When TlAgNpBr6 (space group P-31c, no. 163) is calculated with r²SCAN+rVV10, the cell volume is 626.9 Å³ and the number of atoms in the cell is 18.

We ran r²SCAN+rVV10 on δ-WN (space group P-6m2) and found that its unit cell volume (2 atoms) is 20.41 Å³.